We ran r2SCAN+U on the manganese vanadium fluoride MnVF5 in C2/c and found that its elastic constant C46 is 0.5 GPa.

When CaNi2Cu3 intermetallic in P6/mmm is calculated with r2SCAN meta-GGA, the elastic constant C11 is 176 GPa, the elastic constant C12 is 81.9 GPa, the elastic constant C13 is 84.9 GPa, the elastic constant C33 is 241 GPa and the elastic constant C44 is 63.3 GPa.

When AsBa2GaN in P21/m is calculated with r2SCAN+rVV10, the elastic constant C11 is 84.8 GPa, the elastic constant C12 is 28.5 GPa, the elastic constant C13 is 33.5 GPa, the elastic constant C22 is 80.7 GPa, the elastic constant C23 is 28.6 GPa and the elastic constant C33 is 83.9 GPa.

We ran r2SCAN meta-GGA on Ba3Ag4Al2 intermetallic in C2/m and found that its elastic constant C44 is 9.9 GPa, its elastic constant C55 is 13.8 GPa, its elastic constant C66 is 7.8 GPa, its elastic constant C15 is -0.7 GPa, its elastic constant C25 is -5.2 GPa and its elastic constant C35 is 1.2 GPa.

We ran r2SCAN+U on Lu3Ni5O12 in Ia-3d and found that its elastic constant C11 is 256 GPa, its elastic constant C12 is 132 GPa and its elastic constant C44 is 76.5 GPa.

We ran r2SCAN+rVV10 and r2SCAN on InSbTe3 in R3m and found that its elastic constant C11 is 67.1 GPa, its elastic constant C12 is 29.9 GPa, its elastic constant C13 is 18.5 GPa, its elastic constant C33 is 31.8 GPa, its elastic constant C44 is 6.1 GPa and its elastic constant C14 is 1.8 GPa.

We ran r2SCAN meta-GGA on LaNiAuAl5 intermetallic in Imm2 and found that its elastic constant C11 is 180 GPa, its elastic constant C12 is 72.6 GPa, its elastic constant C13 is 49.2 GPa, its elastic constant C22 is 184 GPa, its elastic constant C23 is 66.0 GPa and its elastic constant C33 is 182 GPa.

We ran r2SCAN+rVV10 on YbBi2 intermetallic in Cmcm and found that its elastic constant C44 is 20.9 GPa, its elastic constant C55 is 35.5 GPa and its elastic constant C66 is 20.2 GPa.

When the manganese tungsten nitride MnWN2 in Pbcm is calculated with r2SCAN meta-GGA, the elastic constant C44 is 70.8 GPa, the elastic constant C55 is 61.6 GPa and the elastic constant C66 is 190 GPa.

When NbV2C2 in R-3m is calculated with r2SCAN meta-GGA, the elastic constant C11 is 479 GPa, the elastic constant C12 is 113 GPa, the elastic constant C13 is 142 GPa, the elastic constant C33 is 432 GPa, the elastic constant C44 is 91.9 GPa and the elastic constant C14 is -21.7 GPa.

When C4H6N4 in C2/c is calculated with r2SCAN+rVV10, the elastic constant C11 is 17.5 GPa, the elastic constant C12 is 16.5 GPa, the elastic constant C13 is 11.3 GPa, the elastic constant C22 is 38.5 GPa, the elastic constant C23 is 13.3 GPa and the elastic constant C33 is 39.6 GPa.

We ran r2SCAN meta-GGA on the palladium telluride PdTe in R3m and found that its elastic constant C11 is 132 GPa, its elastic constant C12 is 61.5 GPa, its elastic constant C13 is 67.7 GPa, its elastic constant C33 is 141 GPa, its elastic constant C44 is 26.1 GPa and its elastic constant C14 is -2.4 GPa.

We ran r2SCAN meta-GGA on BaIn5 in P6/mmm and found that its elastic constant C11 is 58.7 GPa, its elastic constant C12 is 40.5 GPa, its elastic constant C13 is 16.2 GPa, its elastic constant C33 is 51.7 GPa and its elastic constant C44 is 16.6 GPa.

We ran r2SCAN meta-GGA on Fe6PdPt5 intermetallic in Immm and found that its elastic constant C44 is 104 GPa, its elastic constant C55 is 143 GPa and its elastic constant C66 is 102 GPa.

We ran r2SCAN+rVV10 on C16H26Cl2N2O16 in P-1 and found that its elastic constant C11 is 25.9 GPa, its elastic constant C12 is 14.3 GPa, its elastic constant C13 is 16.9 GPa, its elastic constant C22 is 53.2 GPa, its elastic constant C23 is 18.1 GPa and its elastic constant C33 is 24.1 GPa.

When H2O3Si2 in R-3 is calculated with r2SCAN+rVV10, the elastic constant C15 is 1.3 GPa.